Computed values

tetragonal FrCsPtH2 [I4mm]
functional: PBEsol
volume: 25.4 Å³ per atom

orthorhombic CoZnB [Pnma]
functional: r2SCAN
volume: 9.6 Å³ per atom